First-principles data

With r2SCAN+rVV10, we obtain for NaGeBr3 (space group No. 161) an electron effective mass mn* (density of states) of 1.5 mₑ, a NC (300 K) of 4.6e+19 per cm³, an energy separation between the two lowest conduction bands of 0.00 eV, a hole eff. mass of 0.42 mₑ, a hole DOS mass mdh of 0.40 mₑ and a hole effective density of states (Nv) at 300 K of 6.4e+18 per cm³.
With r2SCAN+rVV10, we obtain for Rb3ZnBr5 (space group Pnma) an electron effective mass mn* (density of states) of 0.38 mₑ, a NC (300 K) of 5.8e+18 per cm³, an energy separation between the two lowest conduction bands of 0.73 eV, a hole eff. mass of 5.1 mₑ, a hole DOS mass mdh of 4.5 mₑ and a hole effective density of states (Nv) at 300 K of 2.4e+20 per cm³.
With r2SCAN, we obtain for KCaVO4 (space group No. 63) an electron effective mass mn* (density of states) of 2.1 mₑ, a NC (300 K) of 7.5e+19 per cm³, an energy separation between the two lowest conduction bands of 0.06 eV, a hole eff. mass of 2.3 mₑ, a hole DOS mass mdh of 5.2 mₑ and a hole effective density of states (Nv) at 300 K of 3e+20 per cm³.
With r2SCAN, we obtain for YAg(SO4)2 (space group No. 148) an electron effective mass mn* (density of states) of 0.74 mₑ, a NC (300 K) of 1.6e+19 per cm³, an energy separation between the two lowest conduction bands of 1.91 eV, a hole eff. mass of 10 mₑ, a hole DOS mass mdh of 22 mₑ and a hole effective density of states (Nv) at 300 K of 2.5e+21 per cm³.
Calculations on K3TlSc2O6 (space group No. 12) with r2SCAN yield an electron effective mass mn* (density of states) of 0.66 mₑ, a NC (300 K) of 1.3e+19 per cm³, an energy separation between the two lowest conduction bands of 2.37 eV, a hole eff. mass of 3.7 mₑ, a hole DOS mass mdh of 10 mₑ and a hole effective density of states (Nv) at 300 K of 8.3e+20 per cm³.
With r2SCAN, we obtain for ZnAl2SeS3 (space group No. 1) an electron effective mass mn* (density of states) of 0.44 mₑ, a NC (300 K) of 7.2e+18 per cm³, an energy separation between the two lowest conduction bands of 0.07 eV, a hole eff. mass of 1.5 mₑ, a hole DOS mass mdh of 2.4 mₑ and a hole effective density of states (Nv) at 300 K of 9.1e+19 per cm³.
With r2SCAN+rVV10, we obtain for Tl2Bi2USe6 (space group C2/m) an electron effective mass mn* (density of states) of 5.5 mₑ, a NC (300 K) of 3.2e+20 per cm³, an energy separation to the next conduction band of the same spin of 0.00 eV, a hole eff. mass of 5.5 mₑ, a hole DOS mass mdh of 5.1 mₑ and a hole effective density of states (Nv) at 300 K of 2.9e+20 per cm³.
With r2SCAN, we obtain for NaCrPuO6 (space group No. 14) an electron effective mass mn* (density of states) of 15 mₑ, a NC (300 K) of 1.5e+21 per cm³, an energy separation to the next conduction band of the same spin of 0.00 eV, a hole DOS mass mdh of 22 mₑ, a hole effective density of states (Nv) at 300 K of 2.6e+21 per cm³ and a splitting between the top valence band and the next same-spin band of 0.00 eV.
With r2SCAN+rVV10, we obtain for BaAgBiSe3 (space group No. 11) an electron effective mass mn* (density of states) of 0.85 mₑ, a NC (300 K) of 2e+19 per cm³, an energy separation between the two lowest conduction bands of 0.50 eV, a hole eff. mass of 1.3 mₑ, a hole DOS mass mdh of 3.3 mₑ and a hole effective density of states (Nv) at 300 K of 1.5e+20 per cm³.
Calculations on LuOsH5 (space group No. 63) with r2SCAN yield an electron effective mass mn* (density of states) of 2.3 mₑ, a NC (300 K) of 9e+19 per cm³, an energy separation between the two lowest conduction bands of 0.67 eV, a hole eff. mass of 1.3 mₑ, a hole DOS mass mdh of 6.4 mₑ and a hole effective density of states (Nv) at 300 K of 4.1e+20 per cm³.
With r2SCAN, we obtain for CsReF6 (space group R-3) an electron effective mass mn* (density of states) of 15 mₑ, a NC (300 K) of 1.5e+21 per cm³, an energy separation to the next conduction band of the same spin of 4.48 eV, a separation between the spin-up and spin-down conduction band minima of 0.81 eV, a hole eff. mass of 44 mₑ and a hole DOS mass mdh of 25 mₑ.
Calculations on C13H12AgN3S2 (space group No. 2) with r2SCAN+rVV10 yield an electron effective mass mn* (density of states) of 4.3 mₑ, a NC (300 K) of 2.2e+20 per cm³, an energy separation between the two lowest conduction bands of 0.15 eV, a hole eff. mass of 6.4 mₑ, a hole DOS mass mdh of 6.3 mₑ and a hole effective density of states (Nv) at 300 K of 4e+20 per cm³.
With r2SCAN, we obtain for CsGdO2 (space group No. 194) an electron effective mass mn* (density of states) of 1.2 mₑ, a NC (300 K) of 3.3e+19 per cm³, an energy separation to the next conduction band of the same spin of 0.00 eV, a hole eff. mass of 7.2 mₑ, a hole DOS mass mdh of 6.8 mₑ and a hole effective density of states (Nv) at 300 K of 4.4e+20 per cm³.
With r2SCAN+rVV10, we obtain for C10H16O3 (space group No. 4) an electron effective mass mn* (density of states) of 11 mₑ, a NC (300 K) of 9.2e+20 per cm³, an energy separation between the two lowest conduction bands of 0.00 eV, a hole DOS mass mdh of 26 mₑ, a hole effective density of states (Nv) at 300 K of 3.4e+21 per cm³ and an energy separation between the two highest valence bands of 0.00 eV.
With r2SCAN, we obtain for Pb3TiO5 (space group No. 4) an electron effective mass mn* (density of states) of 1.8 mₑ, a NC (300 K) of 5.9e+19 per cm³, an energy separation between the two lowest conduction bands of 0.23 eV, a hole eff. mass of 1.7 mₑ, a hole DOS mass mdh of 1.6 mₑ and a hole effective density of states (Nv) at 300 K of 5e+19 per cm³.
Calculations on RbAg3Zn4F12 (space group No. 204) with r2SCAN yield an electron effective mass mn* (density of states) of 0.45 mₑ, a NC (300 K) of 7.6e+18 per cm³, an energy separation between the two lowest conduction bands of 3.74 eV, a hole eff. mass of 30 mₑ, a hole DOS mass mdh of 26 mₑ and a hole effective density of states (Nv) at 300 K of 3.3e+21 per cm³.
Calculations on WMo2Br12 (space group No. 162) with r2SCAN+U+rVV10 yield an electron effective mass mn* (density of states) of 4.1 mₑ, a NC (300 K) of 2.1e+20 per cm³, an energy separation to the next conduction band of the same spin of 0.27 eV, a hole eff. mass of 4.0 mₑ, a hole DOS mass mdh of 9.3 mₑ and a hole effective density of states (Nv) at 300 K of 7.1e+20 per cm³.
Calculations on AgZnAsO4 (space group No. 82) with r2SCAN yield an electron effective mass mn* (density of states) of 0.36 mₑ, a NC (300 K) of 5.4e+18 per cm³, an energy separation between the two lowest conduction bands of 4.75 eV, a hole eff. mass of 2.5 mₑ, a hole DOS mass mdh of 9.0 mₑ and a hole effective density of states (Nv) at 300 K of 6.7e+20 per cm³.
Calculations on CaMo3O(PO4)3 (space group No. 11) with r2SCAN+U yield an electron effective mass mn* (density of states) of 1.7 mₑ, a NC (300 K) of 5.6e+19 per cm³, an energy separation to the next conduction band of the same spin of 0.06 eV, a separation between the spin-up and spin-down conduction band minima of 0.80 eV, a hole eff. mass of 3.8 mₑ and a hole DOS mass mdh of 5.3 mₑ.
With r2SCAN, we obtain for SrDy2O4 (space group No. 62) an electron effective mass mn* (density of states) of 0.81 mₑ, a NC (300 K) of 1.8e+19 per cm³, an energy separation between the two lowest conduction bands of 0.37 eV, a hole eff. mass of 3.0 mₑ, a hole DOS mass mdh of 2.8 mₑ and a hole effective density of states (Nv) at 300 K of 1.2e+20 per cm³.
With r2SCAN, we obtain for Na2TiSb2S6 (space group No. 12) an electron effective mass mn* (density of states) of 6.8 mₑ, a NC (300 K) of 4.4e+20 per cm³, an energy separation between the two lowest conduction bands of 0.00 eV, a hole eff. mass of 0.25 mₑ, a hole DOS mass mdh of 0.84 mₑ and a hole effective density of states (Nv) at 300 K of 1.9e+19 per cm³.
With r2SCAN+rVV10, we obtain for Rb3LaPm2Te6 (space group No. 12) an electron effective mass mn* (density of states) of 1.3 mₑ, a NC (300 K) of 3.9e+19 per cm³, an energy separation between the two lowest conduction bands of 0.19 eV, a hole eff. mass of 0.62 mₑ, a hole DOS mass mdh of 1.2 mₑ and a hole effective density of states (Nv) at 300 K of 3.3e+19 per cm³.
With r2SCAN+rVV10, we obtain for Ba3Se2S (space group C2/c) an electron effective mass mn* (density of states) of 1.0 mₑ, a NC (300 K) of 2.5e+19 per cm³, an energy separation between the two lowest conduction bands of 0.45 eV, a hole eff. mass of 0.91 mₑ, a hole DOS mass mdh of 1.9 mₑ and a hole effective density of states (Nv) at 300 K of 6.7e+19 per cm³.
Calculations on LiZnF3 (space group R3c) with r2SCAN yield an electron effective mass mn* (density of states) of 0.55 mₑ, a NC (300 K) of 1e+19 per cm³, an energy separation between the two lowest conduction bands of 4.60 eV, a hole eff. mass of 3.0 mₑ, a hole DOS mass mdh of 14 mₑ and a hole effective density of states (Nv) at 300 K of 1.4e+21 per cm³.